{"formula": "BaMgRu2O8", "sg": "#82", "xc": "DFT (r2SCAN)", "net spin moment [μ_B/atom]": 0.17}
{"formula": "AuNbS3", "sg": "#63", "xc": "DFT (r2SCAN)", "C11 [GPa]": 171, "C12 [GPa]": 45.8, "C13 [GPa]": 52.2, "C22 [GPa]": 131, "C23 [GPa]": 77.9, "C33 [GPa]": 267}
{"formula": "barite-type CaSO4", "sg": "Pnma", "xc": "derived from diffusion Monte Carlo on cohesion (with LDA's fixed nodes) and from the RPA on formation and cohesion (on r2SCAN's orbitals)", "amount by which the random phase approximation underestimates the cohesive energy [eV/atom]": 0.30}
{"formula": "SrSn3Se4", "sg": "#221", "xc": "r2SCAN+rVV10", "K_0 [GPa]": 53}
{"formula": "RbCuF5", "sg": "#123", "xc": "DFT (r2SCAN)", "main component V_zz of the EFG tensor at Rb [×10²¹ V/m²]": 0.80, "rubidium electric field gradient (EFG) asymmetry parameter": 0.00, "absolute value of the nuclear quadrupole coupling constant of rubidium [MHz]": 2.57, "highest pure quadrupole resonance frequency of rubidium [MHz]": 1.29, "main component V_zz of the EFG tensor at Cu [×10²¹ V/m²]": -6.27, "copper electric field gradient (EFG) asymmetry parameter": 0.00}
{"formula": "cubic Mo3Ga(100) on an orthorhombic AlGaN2(010) [wurtzite (10-10)] substrate", "xc": "r2SCAN+rVV10", "remark": "this method failed a lab check: work of separation", "separation work [J/m2]": 2.94}
{"formula": "(112)-oriented Co3Sn5Ge surface", "sg": "#12", "xc": "DFT (r2SCAN)", "γ_surf [J/m2]": 0.95}
{"formula": "Ta3AlC", "sg": "#63", "xc": "DFT (r2SCAN)", "main component V_zz of the EFG tensor at Al [×10²¹ V/m²]": 1.80, "aluminum electric field gradient (EFG) asymmetry parameter": 0.89, "absolute value of the nuclear quadrupole coupling constant of aluminum [MHz]": 6.37, "highest pure quadrupole resonance frequency of aluminum [MHz]": 1.71, "main component V_zz of the EFG tensor at C [×10²¹ V/m²]": -0.40, "carbon electric field gradient (EFG) asymmetry parameter": 0.51}
{"formula": "BaMgAg", "sg": "#189", "xc": "DFT (r2SCAN)", "ΔH_f [eV/atom]": -0.19}
{"formula": "AgMnCr4S8", "sg": "#216", "xc": "DFT (r2SCAN)", "modulus of elasticity in shear [GPa]": 26.5, "Young's modulus E [GPa]": 72.4, "Poisson's ratio (μ)": 0.36, "crystal density [g/cm3]": 4.01, "inverse volume compressibility [GPa]": 88.9, "universal anisotropy index A^U": 0.13}
{"formula": "Na6GaP3", "sg": "P-1", "xc": "hybrid DFT (HSE06)", "computed min. direct gap [eV]": 1.81, "computed E_g^SOC [eV]": 1.80}
{"formula": "amorphous 73Ta2O5–27La2O3 (mol%)", "xc": "DFT (r2SCAN)", "remark": "a learned potential made the glass", "static dielectric constant": 17.3}
{"formula": "RbHg2FeF8", "sg": "#2", "xc": "r2SCAN+U shifted to the HSE06 gap", "photon energy hν at the 1 per micron onset of direct absorption [eV]": 4.48, "computed absorption onset energy minus bandgap [eV]": 0.58, "photon energy hν at the 10 per micron onset of direct absorption [eV]": 5.80, "linear absorption coefficient (direct transitions, 589 nm) [per μm]": 0.00, "ideal solar cell efficiency for a 0.5 μm thick absorber with direct absorption only [%]": 0.0}
{"formula": "(001)-oriented HgAu2SnSe3S surface", "sg": "#8", "xc": "r2SCAN+rVV10", "γ_surf [J/m2]": 0.29}
{"formula": "BaS3O9", "sg": "#4", "case": "valence-band holes", "xc": "HSE06+SOC", "remark": "The holes are so heavy that they may hop rather than move in bands, which the calculation assumes", "(S²σ/τ)_max at T = 300 K [×10¹⁰ W/(m K² s)]": 2.4, "(S²σ/τ)_max at T = 600 K [×10¹⁰ W/(m K² s)]": 1.4, "(S²σ/τ)_max at T = 900 K [×10¹⁰ W/(m K² s)]": 1.1}
{"formula": "MgMn3O7", "sg": "#148", "xc": "r2SCAN+U", "remark": "without LO-TO splitting", "highest Γ-point phonon frequency [cm-1]": 712}
{"formula": "LaB3O6", "sg": "C2/c", "case": "at 300 K", "xc": "DFT (r2SCAN)", "phonon frequency below which 50% of the heat is carried [cm-1]": 86, "phonon frequency below which 90% of the heat is carried [cm-1]": 600}
{"formula": "Ag3HfF7", "sg": "#8", "case": "conduction-band electrons", "xc": "HSE06+SOC", "thermoelectric power (TEP) at 300 K with doping of 1e+18 per cubic centimetre [μV/K]": -441, "thermoelectric power (TEP) at 300 K with doping of 1e+19 per cubic centimetre [μV/K]": -248, "thermoelectric power (TEP) at 300 K with doping of 1e+20 per cubic centimetre [μV/K]": -88, "thermoelectric power (TEP) at 300 K with doping of 1e+21 per cubic centimetre [μV/K]": -21}
{"formula": "Na7TlCl8", "sg": "#225", "xc": "r2SCAN+rVV10", "ΔH_f [eV/atom]": -2.00}
{"formula": "Ti3MnIr2", "sg": "#123", "case": "Mössbauer signal from 193Ir nuclei", "xc": "DFT (r2SCAN)", "Ir isomer shift relative to Ir metal [mm/s]": 1.33}
{"formula": "Y6SnSiC2", "sg": "#225", "xc": "WC", "density of states within about 0.4 eV of the Fermi energy [states/eV per atom]": 0.423}
{"formula": "LaMg2NbN4", "sg": "Pmn21", "case": "(110) surface, ending in La over N", "xc": "DFT (r2SCAN)", "γ_surf [J/m2]": 1.10}
{"formula": "La6As2PS3", "sg": "#12", "xc": "r2SCAN+rVV10", "remark": "metallic, and in good metals electrons carry most of the heat", "bulk-to-shear modulus ratio": 1.73, "v_l [km/s]": 4.98, "shear-wave speed c_s [km/s]": 2.84, "Debye-averaged speed of sound [km/s]": 3.16, "Debye temperature (Θ_D) [K]": 313, "minimum lattice contribution to the thermal conductivity [W m-1 K-1]": 0.66}
{"formula": "GeSiO4", "sg": "P1", "xc": "DFT (PBEsol)", "computed energy band gap [eV]": 4.47}
{"formula": "MgAl2VO6", "sg": "#1", "case": "at 600 K", "xc": "r2SCAN+U", "κ_L along a in a single 100 nm grain [W m-1 K-1]": 5.4, "κ_L along b in a single 100 nm grain [W m-1 K-1]": 4.9, "intragrain lattice thermal conductivity along c for a grain size of 100 nm [W m-1 K-1]": 5.0}
{"formula": "Ba2MoO4", "sg": "#139", "xc": "DFT (LDA)", "density of states within about 0.2 eV of the Fermi energy [states/eV per atom]": 0.415}
{"formula": "CaAu0.5Zn1.5", "sg": "#74", "case": "substitutionally disordered alloy", "xc": "DFT (r2SCAN)", "mixing enthalpy [meV per atom]": -41.8, "regular-solution interaction parameter [eV per shared site]": -0.334, "crystal density [g/cm3]": 6.25, "volume in excess of the Vegard's law prediction [%]": -0.5}
{"formula": "ZnPt2In", "sg": "Pmm2", "case": "on the lattice of MgPt2In", "xc": "DFT (PBEsol)", "softest optical mode frequency at q = 0 (negative if unstable) [cm-1]": 31.18}
{"formula": "La2AgAuZn4", "sg": "Amm2", "xc": "DFT (r2SCAN)", "DOS at the Fermi level [per eV per atom]": 0.59}
{"formula": "Ba3GeI2", "sg": "Fddd", "xc": "r2SCAN+rVV10 shifted to the HSE06 gap", "index of refraction along a at a wavelength of 589 nm": 2.71, "refractive index along the b axis at 589 nm": 2.37, "refractive index along the c axis at 589 nm": 2.40}
{"formula": "Sr4AgAu3Bi4", "sg": "Cm", "xc": "TASK", "density of states within about 0.4 eV of the Fermi energy [states/eV per atom]": 0.046}
{"formula": "CaAuGa", "sg": "#62", "xc": "DFT (r2SCAN)", "⟨ε_2^inter⟩ (800–2500 nm)": 32}